1. AlAs4Ga5N2 [No. 156]: PET-OMat-S (machine-learned potential) cell volume V 234.5 Å³, number of formula units Z 1